Calculated properties

Compound & Space group & Functional & Result \\
\hline
Au₆CuPdSc₄ & I4mm, #107 & vdW-DF3-opt2 & cell volume 422.2 Å³; number of atoms in the cell 24 \\
rock-salt PbSe & Fm-3m & LDA & conventional cell volume (Z = 4) 216.4 Å³ \\
Mg2ZnP2 & P3m1 & PBEsol & unit-cell volume (5 atoms) 89.89 Å³; volume per atom 17.98 Å³ \\
magnesium chlorite & C2/c, #15 & r²SCAN+rVV10 & volume of the unit cell (28 atoms) 393.4 Å³ \\